crystal; space group; theory; result
tetragonal MnPd₅Zn₄; P4/mmm, no. 123; r2SCAN; "mean Bader effective charge QB of Mn 0.80 e; mean Bader effective charge QB of Pd -0.53 e; mean Bader effective charge QB of Zn 0.46 e"
monoclinic Mg₂MoO₄(SeO₃); P2₁, no. 4; r2SCAN; "mean Bader effective charge QB of Mg 1.78 e; mean Bader effective charge QB of Mo 2.76 e; mean Bader effective charge QB of Se 2.12 e; mean Bader effective charge QB of O -1.20 e"
Na3MoCl6; P-31c; r²SCAN+U+rVV10; "mean Bader effective charge QB of Na 0.88 e; mean Bader effective charge QB of Mo 1.75 e; mean Bader effective charge QB of Cl -0.73 e"
tetragonal Sc₄TiSb₅; I4/mmm, no. 139; r2SCAN; "mean Bader effective charge QB of Sc 1.57 e; mean Bader effective charge QB of Ti 1.36 e; mean Bader effective charge QB of Sb -1.53 e"